At the r2SCAN+SOC level, trigonal SrMgHg2In2 (P-3m1) shows a formation energy of -0.4 eV atom⁻¹. According to DFT-PBEsol, Li5PS (P4/mmm) has an ε(0) of 15. At the r2SCAN+rVV10 level, GaGeSb (P-3m1) (at 300 K) shows a 50% thermal conductivity accumulation frequency at 100 nm grain size of 65 1/cm and a 90% thermal conductivity accumulation frequency at 100 nm grain size of 124 1/cm. According to DFT-r2SCAN, orthorhombic CaCu2In3 (Cmcm) has a magnitude of the Cu quadrupole coupling constant of 8.20 MHz and a frequency of the uppermost Cu NQR line of 4.23 MHz. At the DFT-r2SCAN level, Ho2Al (Pnma) shows a CIE 1976 lightness of 78, a CIELAB red-green coordinate a* of -2, a b* coordinate in CIELAB colour space of 4 and a CIELAB chroma C* of 5. At the DFT-r2SCAN level, tetragonal YAu2Ga2 (I4/mmm) shows a D(E_F) with spin-orbit interaction of 0.45 per eV per atom. At the anisotropic Eliashberg theory in r2SCAN level, Y2ZrN3 (Immm) shows an anisotropic Migdal–Eliashberg critical temperature T_c (r²SCAN, SOC-corrected where applicable) of 1.0 K. At the DFT-HSE06 level, trigonal WTi2SiC4 (11-20) (P3m1) (4.8 Å thick layer) shows a calculated energy band gap of 0.7 eV. At the DFT-HSE06 level, the (0001) surface of La11Mn3C18 (R-3) (ending in La over La9Mn3C18, from the bulk band edges) shows a surface ionization potential of 2.9 eV. According to optB88-vdW, GaIn4As3Sb2 (R3m) (remark: doubtful: it includes the strain energy of another functional's geometry) has a formation energy of -0.2 eV atom⁻¹. At the HSE06+BSE level, orthorhombic ordered Hf0.5Ti0.5GeO4 (Imm2) (ε_biax = +1.5% in the (001) plane) shows a lowest direct exciton binding energy of 0.537 eV and a refractive index at λ = 589 nm from the Bethe–Salpeter equation of 2.205. At the DFT-r2SCAN level, Ga2Ti5N3 (R-3m) shows an ω_p (E ∥ a) of 3.1 eV and a Drude plasma energy ħω_p in the c direction of 2.6 eV.